Computed values

r²SCAN run on Nd₂MoTe₄O₁₄ (No. 2) finished: electron occupation of the 5p subshell per tellurium atom = 1.9, occupied Te 5p band centre relative to the VBM = -4.10 eV, electron occupation of the 2p subshell per oxygen atom = 4.9, occupied O 2p band centre relative to the VBM = -2.43 eV
r²SCAN run on Ba₂CuGe₂Si (No. 69) finished: electron occupation of the 4p subshell per germanium atom = 3.5, mean energy of the filled germanium 4p states measured from the Fermi level = -2.44 eV, electron occupation of the 3p subshell per silicon atom = 3.4, mean energy of the filled silicon 3p states measured from the Fermi level = -2.53 eV
r²SCAN run on SrIn₆Sn (No. 65) finished: electron occupation of the 5s subshell per indium atom = 1.4, mean energy of the filled indium 5s states measured from the Fermi level = -4.72 eV, electron occupation of the 5p subshell per indium atom = 1.8, mean energy of the filled indium 5p states measured from the Fermi level = -3.03 eV, electron occupation of the 5s subshell per tin atom = 1.5, mean energy of the filled tin 5s states measured from the Fermi level = -6.90 eV
r²SCAN run on Ba2Pd3AgGe4 (P-4m2) finished: electron occupation of the 4s subshell per germanium atom = 1.6, mean energy of the filled germanium 4s states measured from the Fermi level = -8.33 eV, electron occupation of the 4p subshell per germanium atom = 3.1, mean energy of the filled germanium 4p states measured from the Fermi level = -2.59 eV
r2SCAN+rVV10 run on CsKTiS₃ (No. 15) finished: electron occupation of the 5p subshell per cesium atom = 6.0, occupied Cs 5p band centre relative to the VBM = -7.98 eV, electron occupation of the 3p subshell per potassium atom = 6.0, occupied K 3p band centre relative to the VBM = -13.29 eV, electron occupation of the 3d subshell per titanium atom = 2.6, electron occupation of the 3p subshell per sulfur atom = 4.9
r2SCAN+U run on Ti3V2O9 (C2/c) finished: electron occupation of the 3d subshell per titanium atom = 1.9, occupied Ti 3d band centre relative to the VBM = -4.85 eV, electron occupation of the 3d subshell per vanadium atom = 3.1, occupied V 3d band centre relative to the VBM = -2.41 eV, electron occupation of the 2p subshell per oxygen atom = 4.9, occupied O 2p band centre relative to the VBM = -4.18 eV
r2SCAN+rVV10 run on Li₂InBr₃ (No. 115) finished: electron occupation of the 5s subshell per indium atom = 1.9, occupied In 5s band centre relative to the VBM = -2.16 eV, electron occupation of the 5p subshell per indium atom = 0.8, electron occupation of the 4p subshell per bromine atom = 5.6, occupied Br 4p band centre relative to the VBM = -1.98 eV
r²SCAN run on CsCuF₆ (No. 166) finished: electron occupation of the 5p subshell per cesium atom = 5.9, occupied Cs 5p band centre relative to the VBM = -3.40 eV, electron occupation of the 3d subshell per copper atom = 8.4, occupied Cu 3d band centre relative to the VBM = -5.05 eV, electron occupation of the 2p subshell per fluorine atom = 5.5, occupied F 2p band centre relative to the VBM = -1.43 eV
r²SCAN run on Ni₂CoTe₄ (No. 74) finished: electron occupation of the 3d subshell per nickel atom = 8.9, mean energy of the filled nickel 3d states measured from the Fermi level = -2.21 eV, electron occupation of the 3d subshell per cobalt atom = 8.0, mean energy of the filled cobalt 3d states measured from the Fermi level = -1.90 eV, electron occupation of the 5s subshell per tellurium atom = 1.8, mean energy of the filled tellurium 5s states measured from the Fermi level = -11.98 eV
r²SCAN run on Cr₂Pt₉Ga (No. 123) finished: electron occupation of the 4p subshell per gallium atom = 2.2, mean energy of the filled gallium 4p states measured from the Fermi level = -5.02 eV
r²SCAN run on ScHfZn6 (Amm2) finished: electron occupation of the 3d subshell per scandium atom = 2.4, mean energy of the filled scandium 3d states measured from the Fermi level = -1.74 eV, electron occupation of the 5d subshell per hafnium atom = 4.0, mean energy of the filled hafnium 5d states measured from the Fermi level = -2.04 eV, electron occupation of the 3d subshell per zinc atom = 9.9, mean energy of the filled zinc 3d states measured from the Fermi level = -7.53 eV
r²SCAN run on ScTaRh2Bi2 (Pmn21) finished: electron occupation of the 3d subshell per scandium atom = 1.8, occupied Sc 3d band centre relative to the VBM = -2.00 eV, electron occupation of the 5d subshell per tantalum atom = 3.8, occupied Ta 5d band centre relative to the VBM = -2.62 eV, electron occupation of the 4d subshell per rhodium atom = 8.4, occupied Rh 4d band centre relative to the VBM = -3.05 eV
r²SCAN run on RuPdAs₆ (No. 12) finished: electron occupation of the 4d subshell per ruthenium atom = 7.4, mean energy of the filled ruthenium 4d states measured from the Fermi level = -2.61 eV, electron occupation of the 4d subshell per palladium atom = 9.0, mean energy of the filled palladium 4d states measured from the Fermi level = -4.45 eV, electron occupation of the 4s subshell per arsenic atom = 1.7, mean energy of the filled arsenic 4s states measured from the Fermi level = -11.29 eV
r²SCAN run on La₄AuC (No. 15) finished: electron occupation of the 5d subshell per lanthanum atom = 2.1, electron occupation of the 4f subshell per lanthanum atom = 0.2, mean energy of the filled lanthanum 4f states measured from the Fermi level = -1.50 eV, electron occupation of the 5d subshell per gold atom = 9.5, mean energy of the filled gold 5d states measured from the Fermi level = -4.93 eV, electron occupation of the 2p subshell per carbon atom = 3.0
r2SCAN+rVV10 run on SbAsF8 (P21/m) finished: electron occupation of the 4p subshell per arsenic atom = 1.3, occupied As 4p band centre relative to the VBM = -3.45 eV, electron occupation of the 2p subshell per fluorine atom = 5.6, occupied F 2p band centre relative to the VBM = -2.57 eV
r²SCAN run on Na₂PbO₃ (No. 12) finished: electron occupation of the 6s subshell per lead atom = 1.0, occupied Pb 6s band centre relative to the VBM = -6.23 eV, electron occupation of the 6p subshell per lead atom = 0.9, occupied Pb 6p band centre relative to the VBM = -2.61 eV, electron occupation of the 2p subshell per oxygen atom = 5.0, occupied O 2p band centre relative to the VBM = -1.17 eV
r2SCAN+U run on MnGe₂F₆ (No. 14) finished: electron occupation of the 3d subshell per manganese atom = 5.1, occupied Mn 3d band centre relative to the VBM = -1.78 eV, electron occupation of the 4s subshell per germanium atom = 1.6, occupied Ge 4s band centre relative to the VBM = -4.04 eV, electron occupation of the 4p subshell per germanium atom = 1.0, occupied Ge 4p band centre relative to the VBM = -3.56 eV
r²SCAN run on NbFeGa (Imma) finished: electron occupation of the 4d subshell per niobium atom = 4.3, mean energy of the filled niobium 4d states measured from the Fermi level = -1.83 eV, electron occupation of the 3d subshell per iron atom = 6.7, mean energy of the filled iron 3d states measured from the Fermi level = -2.47 eV, electron occupation of the 4s subshell per gallium atom = 1.0, mean energy of the filled gallium 4s states measured from the Fermi level = -7.43 eV
r2SCAN+U run on CuCrIrO₆ (No. 9) finished: electron occupation of the 3d subshell per copper atom = 9.2, occupied Cu 3d band centre relative to the VBM = -3.83 eV, electron occupation of the 3d subshell per chromium atom = 3.9, occupied Cr 3d band centre relative to the VBM = -3.49 eV, electron occupation of the 5d subshell per iridium atom = 6.2, occupied Ir 5d band centre relative to the VBM = -4.83 eV
r²SCAN run on SrGeO₄H₂ (No. 122) finished: electron occupation of the 4s subshell per germanium atom = 0.6, occupied Ge 4s band centre relative to the VBM = -6.43 eV, electron occupation of the 4p subshell per germanium atom = 1.0, occupied Ge 4p band centre relative to the VBM = -3.27 eV, electron occupation of the 2p subshell per oxygen atom = 5.1, occupied O 2p band centre relative to the VBM = -1.75 eV
r2SCAN+rVV10 run on CsAcTiS₄ (No. 11) finished: electron occupation of the 5p subshell per cesium atom = 6.0, occupied Cs 5p band centre relative to the VBM = -7.14 eV, electron occupation of the 6d subshell per actinium atom = 1.8, electron occupation of the 5f subshell per actinium atom = 0.5, occupied Ac 5f band centre relative to the VBM = -2.85 eV, electron occupation of the 3d subshell per titanium atom = 2.7
r²SCAN run on K₄Sc₃US₈ (No. 166) finished: electron occupation of the 3p subshell per potassium atom = 6.0, mean energy of the filled potassium 3p states measured from the Fermi level = -15.36 eV, electron occupation of the 3d subshell per scandium atom = 1.6, electron occupation of the 6d subshell per uranium atom = 2.2, electron occupation of the 5f subshell per uranium atom = 3.1, mean energy of the filled uranium 5f states measured from the Fermi level = -0.84 eV
r²SCAN run on ErRh₄B₄ (No. 137) finished: electron occupation of the 5d subshell per erbium atom = 1.9, mean energy of the filled erbium 5d states measured from the Fermi level = -3.67 eV, electron occupation of the 4d subshell per rhodium atom = 8.1, mean energy of the filled rhodium 4d states measured from the Fermi level = -3.63 eV, electron occupation of the 2p subshell per boron atom = 2.4, mean energy of the filled boron 2p states measured from the Fermi level = -4.83 eV
r2SCAN+rVV10 run on AgSe₂Cl (No. 14) finished: electron occupation of the 4d subshell per silver atom = 9.8, occupied Ag 4d band centre relative to the VBM = -2.64 eV, electron occupation of the 4p subshell per selenium atom = 4.0, electron occupation of the 3p subshell per chlorine atom = 5.6, occupied Cl 3p band centre relative to the VBM = -2.27 eV
r2SCAN+rVV10 run on Tl₈NpSe₆ (No. 148) finished: electron occupation of the 4p subshell per selenium atom = 4.4, occupied Se 4p band centre relative to the VBM = -2.01 eV
r²SCAN run on K₂Na₂Eu₄Nb₂O₁₃ (No. 15) finished: electron occupation of the 3p subshell per potassium atom = 6.0, occupied K 3p band centre relative to the VBM = -13.14 eV, electron occupation of the 5d subshell per europium atom = 1.2, occupied Eu 5d band centre relative to the VBM = -2.85 eV, electron occupation of the 4f subshell per europium atom = 6.2, occupied Eu 4f band centre relative to the VBM = -0.96 eV
r²SCAN run on CsRb2K(TeO3)2 (P321) finished: electron occupation of the 5p subshell per cesium atom = 5.9, occupied Cs 5p band centre relative to the VBM = -6.65 eV, electron occupation of the 4p subshell per rubidium atom = 6.0, occupied Rb 4p band centre relative to the VBM = -9.21 eV, electron occupation of the 3p subshell per potassium atom = 6.0, occupied K 3p band centre relative to the VBM = -11.36 eV
r2SCAN+rVV10 run on AlHCl4 (C2/c) finished: electron occupation of the 3p subshell per aluminum atom = 1.5, electron occupation of the 1s subshell per hydrogen atom = 0.5, occupied H 1s band centre relative to the VBM = -5.19 eV, electron occupation of the 3p subshell per chlorine atom = 5.4, occupied Cl 3p band centre relative to the VBM = -1.65 eV
r²SCAN run on Zr3MnGa3 (C2/m) finished: electron occupation of the 4p subshell per gallium atom = 2.5, mean energy of the filled gallium 4p states measured from the Fermi level = -2.35 eV
r2SCAN+U run on NaCeSn2Cl8 (P-1) finished: electron occupation of the 5d subshell per cerium atom = 1.5, electron occupation of the 4f subshell per cerium atom = 1.2, occupied Ce 4f band centre relative to the VBM = -0.14 eV, electron occupation of the 5s subshell per tin atom = 1.9, occupied Sn 5s band centre relative to the VBM = -4.83 eV, electron occupation of the 5p subshell per tin atom = 1.3
r²SCAN run on HfNbSb (Pnma) finished: electron occupation of the 5p subshell per antimony atom = 3.5, mean energy of the filled antimony 5p states measured from the Fermi level = -4.50 eV
r2SCAN+U run on CsCoVF₆ (No. 2) finished: electron occupation of the 5p subshell per cesium atom = 6.0, occupied Cs 5p band centre relative to the VBM = -7.60 eV, electron occupation of the 3d subshell per cobalt atom = 7.1, occupied Co 3d band centre relative to the VBM = -2.70 eV, electron occupation of the 3d subshell per vanadium atom = 2.9, occupied V 3d band centre relative to the VBM = -2.30 eV